Computed values

CsBiBe2Br8 (R-3) by r2SCAN with spin–orbit coupling => spin-splitting energy ΔE (VB) 0.00 meV, spin-splitting parameter α of the valence band 0.00 eV Å, magnitude of the conduction-band spin splitting 0.00 meV, spin-splitting coefficient α_CB 0.00 eV Å
Tl3La2ScS6 (C2/m) by r2SCAN with spin–orbit coupling => spin-splitting energy ΔE (VB) 0.00 meV, spin-splitting parameter α of the valence band 0.00 eV Å, magnitude of the conduction-band spin splitting 0.00 meV, spin-splitting coefficient α_CB 0.00 eV Å
Ce2MgN2Se2 (C2/m) by r2SCAN with spin–orbit coupling => spin-splitting energy ΔE (VB) 0.00 meV, spin-splitting parameter α of the valence band 0.00 eV Å, magnitude of the conduction-band spin splitting 0.00 meV, spin-splitting coefficient α_CB 0.00 eV Å
stannite-type Cu2ZnSiS4 by r2SCAN with spin–orbit coupling => spin-splitting energy ΔE (VB) 0.00 meV, spin-splitting parameter α of the valence band 0.06 eV Å, magnitude of the conduction-band spin splitting 0.00 meV